DFT results

PET-OMat-S (machine-learned potential) run on triclinic Sc2TeSe3 (P1), -3% biaxial strain in the (010) plane (remark: without LO-TO splitting) finished: maximum zone-center phonon frequency (no LO-TO splitting) = 281 cm^-1
r²SCAN+rVV10 run on orthorhombic BaMgS2 (Pmmn) finished: average electron effective mass = 0.49 m_e
r²SCAN with HSE06 band edges run on Zn2VN3 (Cmc21), Li on Zn's site, in equilibrium with the phases into which the crystal would decompose finished: defect formation enthalpy with the Fermi energy at midgap = 1.09 eV
r²SCAN run on cubic Mo3Co3C (Fd-3m) finished: magnetic polarization J = 0.80 T, spin polarisation at the Fermi level = -13 %
r²SCAN+rVV10 run on Ni3Se2 (10-11) [R32]/CaBr2 (100) [Pnnm] (remark: this method failed a lab check: work of separation) finished: work of separation W_sep = 0.42 J m⁻²
r²SCAN run on MgSi0.625Ge0.375P2 (I-42d), random alloy finished: mean Si–P NN distance = 2.26 Å, mean Ge–P NN distance = 2.33 Å
r²SCAN run on tetragonal LuTiSi (P4/nmm) finished: average vacancy-set energy = 2.55 eV
HSE06 run on SrCaCr2O8 (I-4m2), (100) surface, 11.1 Å film finished: mean nearest-neighbor separation = 1.760 Å, extent of the slab's atomic coordinates along the surface normal = 10.02 Å, shortest nearest-neighbor distance = 1.590 Å
r²SCAN run on cubic IrAsTe (P213) finished: effective longitudinal optical phonon frequency = 27 meV
HSE06+D3 run on rhombohedral Mg4As2Te (R-3m) finished: heat of formation = -0.83 eV per atom
HSE06 + spin-orbit coupling run on In4As3P (P-43m), holes finished: maximum PF/τ at room temperature = 7.6 ×10¹⁰ W/(m K² s), maximum PF/τ at 600 K = 28 ×10¹⁰ W/(m K² s), maximum PF/τ at 900 K = 57 ×10¹⁰ W/(m K² s)
r²SCAN+U shifted to the HSE06 gap run on BaMnO(BO3) (Pnma) finished: lowest photon energy with direct absorption coefficient α_dir ≥ 1 μm⁻¹ = 3.77 eV, calculated absorption onset relative to the band gap = 0.33 eV, lowest photon energy with direct absorption coefficient α_dir ≥ 10 μm⁻¹ = 4.18 eV, direct absorption coefficient at 589 nm = 0.00 per μm, ideal solar cell efficiency for a 0.5 μm thick absorber with direct absorption only = 0.5 %
r²SCAN run on tetragonal V2Fe3Zn (P4/mmm) finished: nearest-neighbour bond length d(V–Fe) = 2.48 Å, nearest-neighbour bond length d(Fe–Zn) = 2.56 Å
r²SCAN run on cubic BaMg3Rh (Pm-3m) finished: electric field gradient Vzz at Ba = 0.00 ×10²¹ V/m², electric field gradient Vzz at Mg = -3.28 ×10²¹ V/m², magnesium electric field gradient (EFG) asymmetry parameter = 0.00, magnitude of e²qQ/h at the Mg site = 15.8 MHz, highest Mg NQR frequency = 4.74 MHz, electric field gradient Vzz at Rh = 0.00 ×10²¹ V/m²
r²SCAN run on orthorhombic PdZn2Al6 (Immm) finished: Pd 4d electron count per atom (filled states) = 9.3, occupied Pd 4d band center relative to the Fermi level = -4.67 eV, Zn 3d electron count per atom (filled states) = 9.9, occupied Zn 3d band center relative to the Fermi level = -8.20 eV, Al 3p electron count per atom (filled states) = 2.3, occupied Al 3p band center relative to the Fermi level = -3.64 eV
r²SCAN run on orthorhombic Sm3ReO7 (Amm2), at 300 K finished: volumetric specific heat at constant volume = 2.43 MJ/(m³ K)
r²SCAN run on tetragonal Y5MgZn4 (P4/mmm) finished: C11 = 91.2 GPa, C12 = 42.0 GPa, C13 = 46.9 GPa, C33 = 75.2 GPa, C44 = 49.5 GPa, C66 = 41.0 GPa
r²SCAN run on MgAgAs-type ErPtSb finished: highest polar longitudinal optical phonon frequency = 152 cm^-1
r²SCAN run on orthorhombic indium(III) molybdate finished: Fröhlich coupling constant α for electrons = 9.36, effective longitudinal optical phonon frequency = 51 meV
r²SCAN run on cubic DyAg2In (Fm-3m) finished: interband contribution to ε2 at 0.5 eV = 16, interband contribution to ε2 at 0.75 eV = 14, interband contribution to ε2 at 1 eV = 24, interband contribution to ε2 at 1.25 eV = 23, interband contribution to ε2 at 1.5 eV = 19, interband contribution to ε2 at 2 eV = 22
r²SCAN run on TiAu5Zn4 (Pmmm) finished: modulus of rigidity = 26.6 GPa, tensile modulus = 75.0 GPa, Poisson's ratio σ = 0.41, density = 13.5 g cm⁻³, K = 138 GPa, elastic anisotropy index Aᵁ = 5.6
r²SCAN with HSE06 band edges run on monoclinic Ba(N3)2 (barium diazide) (P21/m), S_{N} center, site 2e at 0.78 0.25 0.58 (remark: further charges may be stable) finished: zero-phonon line (ZPL) for hole capture at q = -1 = 2.72 eV, lattice relaxation energy for hole capture by the -1 charge state = 0.96 eV, mean phonon energy Eph for capture of a hole by the -1 charge state = 68 meV, vertical emission energy for radiative hole capture by the -1 state = 1.77 eV, spectral width of the emission at room temperature (h⁺ capture, initial q = -1) = 0.65 eV
r²SCAN run on Fe2AlO4 spinel (Fd-3m), (111) surface, ending in half a plane of Fe over Al finished: mean in-plane tensile surface stress = -3.4 N/m
r²SCAN run on orthorhombic V12Co3Ni (Pmmm) finished: CIELAB lightness L* = 87, a* = -2, CIELAB b* = 6, CIELAB chroma = 6